Computed values

Calculations on electrons in Hf2ON2 [I4/mmm] with r2SCAN+SOC yield a Seebeck coefficient at 600 K (doping 1e+18 per cm³) of -563 μV/K, a Seebeck coefficient at 600 K (doping 1e+19 per cm³) of -365 μV/K, a Seebeck coefficient at 600 K (doping 1e+20 per cm³) of -170 μV/K and a Seebeck coefficient at 600 K (doping 1e+21 per cm³) of -29 μV/K. Calculations on rhombohedral intermetallic Sc2Mn3Ir [#166] with PBEsol+DMFT yield a largest lasting moment of a d shell in the paramagnet of 1.002 μB, a largest instantaneous moment of a d shell of 2.275 μB and a mass enhancement of the quasiparticles of 1.988.